DFT (r2SCAN) run on CaMg₉Ag₃ in #12 finished: energy above the hull (EAH) = 16 meV atom⁻¹, E_coh per atom = 2.14 eV atom⁻¹, electronic density of states at the Fermi level N(EF) = 0.45 per eV per atom, unrenormalized Sommerfeld coefficient γ0 = 13.9 mJ/(mol K²), calculated density = 3.43 g/cm^3
DFT (r2SCAN) run on Sr₂Zn₃SnGe₄ in #115 finished: energy above the hull (EAH) = 82 meV atom⁻¹, E_coh per atom = 3.00 eV atom⁻¹, electronic density of states at the Fermi level N(EF) = 0.21 per eV per atom, unrenormalized Sommerfeld coefficient γ0 = 5.0 mJ/(mol K²), calculated density = 5.88 g/cm^3, ΔHf (incl. SOC) = -0.325 eV atom⁻¹
DFT (r2SCAN) run on SrMg2Ag9 in R-3m finished: energy above the hull (EAH) = 52 meV atom⁻¹, E_coh per atom = 2.70 eV atom⁻¹, electronic density of states at the Fermi level N(EF) = 0.25 per eV per atom, unrenormalized Sommerfeld coefficient γ0 = 7.1 mJ/(mol K²), calculated density = 7.52 g/cm^3
DFT (r2SCAN) run on SrCa₂Pd₇Pt₂ in #166 finished: energy above the hull (EAH) = 76 meV atom⁻¹, E_coh per atom = 4.41 eV atom⁻¹, electronic density of states at the Fermi level N(EF) = 0.85 per eV per atom, unrenormalized Sommerfeld coefficient γ0 = 24.0 mJ/(mol K²), calculated density = 9.67 g/cm^3, ΔHf (incl. SOC) = -0.567 eV atom⁻¹
DFT (r2SCAN) run on Y₃Fe₂Ge₄ in #12 finished: energy above the hull (EAH) = 40 meV atom⁻¹, E_coh per atom = 4.79 eV atom⁻¹, electronic density of states at the Fermi level N(EF) = 0.45 per eV per atom, unrenormalized Sommerfeld coefficient γ0 = 9.54 mJ/(mol K²), calculated density = 6.36 g/cm^3
DFT (r2SCAN) run on Sc₂Co₃Rh in #194 finished: energy above the hull (EAH) = 61 meV atom⁻¹, E_coh per atom = 5.05 eV atom⁻¹, electronic density of states at the Fermi level N(EF) = 0.49 per eV per atom, unrenormalized Sommerfeld coefficient γ0 = 6.96 mJ/(mol K²), calculated density = 7.13 g/cm^3
DFT (r2SCAN) run on Ti₄NiSi₄ in #62 finished: energy above the hull (EAH) = 27 meV atom⁻¹, E_coh per atom = 5.47 eV atom⁻¹, electronic density of states at the Fermi level N(EF) = 0.56 per eV per atom, unrenormalized Sommerfeld coefficient γ0 = 11.97 mJ/(mol K²), calculated density = 4.79 g/cm^3
DFT (r2SCAN) run on Ti₁₂NbSn₃ in #47 finished: energy above the hull (EAH) = 30 meV atom⁻¹, E_coh per atom = 4.76 eV atom⁻¹, electronic density of states at the Fermi level N(EF) = 0.98 per eV per atom, unrenormalized Sommerfeld coefficient γ0 = 36.8 mJ/(mol K²), calculated density = 5.91 g/cm^3, ΔHf (incl. SOC) = -0.232 eV atom⁻¹
DFT (r2SCAN) run on MgIn₄Sn₄ in #139 finished: energy above the hull (EAH) = 118 meV atom⁻¹, E_coh per atom = 2.63 eV atom⁻¹, electronic density of states at the Fermi level N(EF) = 0.45 per eV per atom, unrenormalized Sommerfeld coefficient γ0 = 9.54 mJ/(mol K²), calculated density = 6.76 g/cm^3, ΔHf (incl. SOC) = 0.076 eV atom⁻¹
DFT (r2SCAN) run on AuTi₃S₆ in #148 finished: energy above the hull (EAH) = 83 meV atom⁻¹, E_coh per atom = 4.79 eV atom⁻¹, electronic density of states at the Fermi level N(EF) = 0.35 per eV per atom, unrenormalized Sommerfeld coefficient γ0 = 8.2 mJ/(mol K²), calculated density = 4.63 g/cm^3, ΔHf (incl. SOC) = -1.262 eV atom⁻¹
DFT (r2SCAN) run on NbNiPt14 in P4/mmm finished: energy above the hull (EAH) = 37 meV atom⁻¹, E_coh per atom = 5.89 eV atom⁻¹, electronic density of states at the Fermi level N(EF) = 1.12 per eV per atom, unrenormalized Sommerfeld coefficient γ0 = 42.4 mJ/(mol K²), calculated density = 19.74 g/cm^3, ΔHf (incl. SOC) = -0.210 eV atom⁻¹
DFT (r2SCAN) run on Ca2PtSi2 in C2/m finished: energy above the hull (EAH) = 33 meV atom⁻¹, E_coh per atom = 4.69 eV atom⁻¹, electronic density of states at the Fermi level N(EF) = 0.34 per eV per atom, unrenormalized Sommerfeld coefficient γ0 = 4.00 mJ/(mol K²), calculated density = 5.32 g/cm^3, ΔHf (incl. SOC) = -0.845 eV atom⁻¹
DFT (r2SCAN) run on Tb₃NiSi₂ in #62 finished: energy above the hull (EAH) = 0.0 meV atom⁻¹, electronic density of states at the Fermi level N(EF) = 0.39 per eV per atom, unrenormalized Sommerfeld coefficient γ0 = 5.58 mJ/(mol K²), calculated density = 7.46 g/cm^3, total magnetic moment without the 4f contribution = 0.90 μB per formula unit
DFT (r2SCAN) run on Ba₂Cu₄SnGe₃ in #115 finished: energy above the hull (EAH) = 83 meV atom⁻¹, E_coh per atom = 3.76 eV atom⁻¹, electronic density of states at the Fermi level N(EF) = 0.45 per eV per atom, unrenormalized Sommerfeld coefficient γ0 = 10.6 mJ/(mol K²), calculated density = 6.92 g/cm^3, ΔHf (incl. SOC) = -0.306 eV atom⁻¹
DFT (r2SCAN) run on Gd2YMg3Rh2Pd in Amm2 finished: energy above the hull (EAH) = 0.0 meV atom⁻¹, E_coh per atom = 4.23 eV atom⁻¹, electronic density of states at the Fermi level N(EF) = 0.67 per eV per atom, unrenormalized Sommerfeld coefficient γ0 = 14.22 mJ/(mol K²), calculated density = 6.91 g/cm^3
DFT (r2SCAN) run on LaIn2 in P6/mmm finished: energy above the hull (EAH) = 16 meV atom⁻¹, E_coh per atom = 3.56 eV atom⁻¹, electronic density of states at the Fermi level N(EF) = 0.54 per eV per atom, unrenormalized Sommerfeld coefficient γ0 = 3.81 mJ/(mol K²), calculated density = 7.21 g/cm^3